Computed values

At the r2SCAN+rVV10 level, P-31m Ta₂N (11-2-1)/P4₂/mnm MnO₂ (100) shows a shortest film–substrate distance of 2.01 Å and an interfacial dipole shift of -2.70 eV. According to r2SCAN+rVV10, P-3m1 Sb2Te(0001) on P63/mmc CuAlO2(10-10) has a shortest film–substrate distance of 2.66 Å and an interfacial dipole shift of 0.02 eV. At the r2SCAN+rVV10 level, Fm-3m CoSi₂ (111)/C2/c Y₂SiO₅ (20-1) shows a shortest film–substrate distance of 1.68 Å and an interfacial dipole shift of 2.11 eV. At the r2SCAN+rVV10 level, P2₁/c Pt₅Se₄ (001)/R-3c AlF₃ (10-14) shows a shortest film–substrate distance of 2.28 Å and an interfacial dipole shift of -2.30 eV. At the r2SCAN+rVV10 level, Cmcm CaTi₂O₄ (001)/P2/c MgWO₄ (010) shows a shortest film–substrate distance of 2.15 Å and an interfacial dipole shift of -0.88 eV. At the r2SCAN+rVV10 level, Pmmn Cu₃Sn (100)/Cmc2₁ Zn₂PN₃ (100) shows a shortest film–substrate distance of 2.04 Å and an interfacial dipole shift of 0.72 eV. According to r2SCAN+rVV10, Fm-3m Pt (110)/Immm Sr₂PdO₃ (001) has a shortest film–substrate distance of 2.14 Å and an interfacial dipole shift of 3.04 eV. At the r2SCAN+rVV10 level, Pa-3 PdAs₂ (100)/I4/mmm K₂UO₄ (001) shows a shortest film–substrate distance of 2.90 Å and an interfacial dipole shift of 1.46 eV. At the r2SCAN+rVV10 level, P6₃/mcm Hf₅Ge₃ (10-11)/Pnma BaCu₂S₂ (001) shows a shortest film–substrate distance of 2.37 Å and an interfacial dipole shift of -1.60 eV. According to r2SCAN+rVV10, P6₃/mmc Hf (0001)/P-3m1 SnSe₂ (0001) has a shortest film–substrate distance of 2.52 Å and an interfacial dipole shift of -0.94 eV. According to r2SCAN+rVV10, P6₃/mmc PtSb (10-10)/Fm-3m KH (100) has a shortest film–substrate distance of 1.87 Å and an interfacial dipole shift of 1.90 eV. According to r2SCAN+rVV10, Pm-3m ZrRu (100)/P6₃mc AlN (11-20), lattice match 2 has a shortest film–substrate distance of 2.08 Å and an interfacial dipole shift of -0.299 eV. At the r2SCAN+rVV10 level, P6₃/mmc NbSe₂ (0001)/Fm-3m Co₂MnGa (111) shows a shortest film–substrate distance of 2.27 Å. According to r2SCAN+rVV10, P-62m Pd₂Si (0001)/Pmc2₁ AlInN₂ (010) [wurtzite (10-10)] has a shortest film–substrate distance of 1.76 Å and an interfacial dipole shift of 0.273 eV. At the r2SCAN+rVV10 level, P42/mnm RuIn3(100) on I-43d Sc4C3(100) shows a shortest film–substrate distance of 2.21 Å. According to r2SCAN+rVV10, Pm-3m ScRh₃ (100)/I-42d CuInTe₂ (001) has a shortest film–substrate distance of 2.49 Å.